| Crystal | Symmetry | Functional | Result |
|---|---|---|---|
| Zn4Pd3 | #71 | r2SCAN | N_4d(E_F) of Pd in states/(eV·Pd atom) 0.14; N_3d(E_F) of Zn in states/(eV·Zn atom) 0.006 |
| Ga2Au8Cu | #12 | r2SCAN | N_3d(E_F) of Cu in states/(eV·Cu atom) 0.11; N_5d(E_F) of Au in states/(eV·Au atom) 0.079; N_4s(E_F) of Ga in states/(eV·Ga atom) 0.098; N_4p(E_F) of Ga in states/(eV·Ga atom) 0.40 |
| TiCoPdZn | P4mm | r2SCAN | N_3d(E_F) of Ti in states/(eV·Ti atom) 0.65; N_3d(E_F) of Co in states/(eV·Co atom) 0.26; N_4d(E_F) of Pd in states/(eV·Pd atom) 0.19; N_3d(E_F) of Zn in states/(eV·Zn atom) 0.009 |
| BiSn3Pt4La2 | #115 | r2SCAN | N_6p(E_F) of Bi in states/(eV·Bi atom) 0.27 |
| NaPb2OsO6 | P21/c | r2SCAN | N_6s(E_F) of Pb in states/(eV·Pb atom) 0.025; N_6p(E_F) of Pb in states/(eV·Pb atom) 0.12; N_5d(E_F) of Os in states/(eV·Os atom) 1.27; N_2p(E_F) of O in states/(eV·O atom) 0.20 |
| Ti3Mn3Ge2Si | P-62m | r2SCAN | N_3d(E_F) of Ti in states/(eV·Ti atom) 0.64; N_3d(E_F) of Mn in states/(eV·Mn atom) 0.36; N_4s(E_F) of Ge in states/(eV·Ge atom) 0.004; N_4p(E_F) of Ge in states/(eV·Ge atom) 0.12; N_3p(E_F) of Si in states/(eV·Si atom) 0.33 |
| La2SrB18 | #123 | r2SCAN | N_4d(E_F) of Sr in states/(eV·Sr atom) 0.13; N_5d(E_F) of La in states/(eV·La atom) 0.29; N_4f(E_F) of La in states/(eV·La atom) 0.14; N_2p(E_F) of B in states/(eV·B atom) 0.052 |
| YCuGa2 | Cmcm | r2SCAN | N_4d(E_F) of Y in states/(eV·Y atom) 0.69; N_3d(E_F) of Cu in states/(eV·Cu atom) 0.14; N_4s(E_F) of Ga in states/(eV·Ga atom) 0.055; N_4p(E_F) of Ga in states/(eV·Ga atom) 0.26 |
| AlZnPtRh | #216 | r2SCAN | N_4d(E_F) of Rh in states/(eV·Rh atom) 0.92; N_5d(E_F) of Pt in states/(eV·Pt atom) 0.40; N_3d(E_F) of Zn in states/(eV·Zn atom) 0.007; N_3p(E_F) of Al in states/(eV·Al atom) 0.39 |
| BiSnIn2Au4 | #69 | r2SCAN | N_6p(E_F) of Bi in states/(eV·Bi atom) 0.63 |
| Fe2Ca2Si2C | #12 | r2SCAN | N_3d(E_F) of Ca in states/(eV·Ca atom) 0.29; N_3d(E_F) of Fe in states/(eV·Fe atom) 1.10; N_3p(E_F) of Si in states/(eV·Si atom) 0.26; N_2p(E_F) of C in states/(eV·C atom) 0.19 |
| AgSr2N | #63 | r2SCAN | N_4d(E_F) of Sr in states/(eV·Sr atom) 0.075; N_4d(E_F) of Ag in states/(eV·Ag atom) 0.005; N_2p(E_F) of N in states/(eV·N atom) 0.060 |
| Cr2V2C3 | #12 | r2SCAN | N_3d(E_F) of V in states/(eV·V atom) 1.07; N_3d(E_F) of Cr in states/(eV·Cr atom) 0.99; N_2p(E_F) of C in states/(eV·C atom) 0.075 |
| MgThGd2 | #123 | r2SCAN | N_5d(E_F) of Gd in states/(eV·Gd atom) 0.63; N_4f(E_F) of Gd in states/(eV·Gd atom) 0.029; N_6d(E_F) of Th in states/(eV·Th atom) 0.62; N_5f(E_F) of Th in states/(eV·Th atom) 0.24 |
| Pt3Sr7 | #62 | r2SCAN | N_4d(E_F) of Sr in states/(eV·Sr atom) 0.44; N_5d(E_F) of Pt in states/(eV·Pt atom) 0.078 |
| TaFe2Te3 | #11 | r2SCAN+rVV10 | N_3d(E_F) of Fe in states/(eV·Fe atom) 0.32; N_5d(E_F) of Ta in states/(eV·Ta atom) 0.27; N_5s(E_F) of Te in states/(eV·Te atom) 0.003; N_5p(E_F) of Te in states/(eV·Te atom) 0.077 |
| Fe2ZrB2 | #139 | r2SCAN | N_4d(E_F) of Zr in states/(eV·Zr atom) 0.34; N_3d(E_F) of Fe in states/(eV·Fe atom) 0.38; N_2p(E_F) of B in states/(eV·B atom) 0.13 |
| Al2Ag3Y | #63 | r2SCAN | N_4d(E_F) of Y in states/(eV·Y atom) 1.16; N_4d(E_F) of Ag in states/(eV·Ag atom) 0.080; N_3p(E_F) of Al in states/(eV·Al atom) 0.46 |
| BiPd5Mg2 | #55 | r2SCAN | N_4d(E_F) of Pd in states/(eV·Pd atom) 0.30; N_6s(E_F) of Bi in states/(eV·Bi atom) 0.11; N_6p(E_F) of Bi in states/(eV·Bi atom) 0.52 |
| V2MnGa | Immm | r2SCAN | N_3d(E_F) of V in states/(eV·V atom) 1.08; N_3d(E_F) of Mn in states/(eV·Mn atom) 0.62; N_4s(E_F) of Ga in states/(eV·Ga atom) 0.028; N_4p(E_F) of Ga in states/(eV·Ga atom) 0.34 |
| Ru10Nb3Sc3B4 | #38 | r2SCAN | N_3d(E_F) of Sc in states/(eV·Sc atom) 0.43; N_4d(E_F) of Nb in states/(eV·Nb atom) 0.50; N_4d(E_F) of Ru in states/(eV·Ru atom) 0.67; N_2p(E_F) of B in states/(eV·B atom) 0.22 |
| YScSe2 | R-3m | r2SCAN | N_4d(E_F) of Y in states/(eV·Y atom) 0.74; N_3d(E_F) of Sc in states/(eV·Sc atom) 1.16; N_4p(E_F) of Se in states/(eV·Se atom) 0.072 |
| IrNi5Se12 | #12 | r2SCAN+rVV10 | N_3d(E_F) of Ni in states/(eV·Ni atom) 0.14; N_5d(E_F) of Ir in states/(eV·Ir atom) 0.20; N_4p(E_F) of Se in states/(eV·Se atom) 0.23 |
| Ga2AgMg | #123 | r2SCAN | N_4d(E_F) of Ag in states/(eV·Ag atom) 0.064; N_4s(E_F) of Ga in states/(eV·Ga atom) 0.098; N_4p(E_F) of Ga in states/(eV·Ga atom) 0.37 |